With r2SCAN, we obtain for SnHf4GeN2 (P-6m2) a plasma frequency ω_p of 5.70 eV, a r.m.s. Fermi speed of 7.40 ×10⁵ m/s, a ρλ of 11.6 ×10⁻¹⁶ Ω m², a minimum unscreened plasma frequency of 3.31 eV, an ω_p,max of 6.58 eV and a product of resistivity and electron mean free path along the most favourable axis of 8.90 ×10⁻¹⁶ Ω m².